DFT results

According to harmonic phonons in HSE06 (as a correction to r²SCAN's, with PBEsol+U's Born charges), Mg2MnWO6 in R3, no. 146 has a harmonic heat capacity at 298 K by HSE06 of 187 J/(mol K), a ratio of the lowest phonon gap's upper edge to its lower (1 if there is no gap) by HSE06 of 1.07, a highest phonon at Γ without the LO shift by HSE06 of 819 cm⁻¹, a most imaginary phonon (negative, or 0 if there is none) by HSE06 of 0 cm⁻¹, a lowest optical phonon at Γ (negative if imaginary) by HSE06 of 148 cm⁻¹ and a mean phonon frequency by HSE06 of 376 cm⁻¹.

When CuCr2O4 (I41/amd) is measured, the heat capacity is 148.08 J/(mol K) (298 K). At the HSE06, harmonic, at constant volume level, CuCr2O4 in I41/amd, no. 141 shows a harmonic heat capacity at 298 K by HSE06 of 126.7 J/(mol K).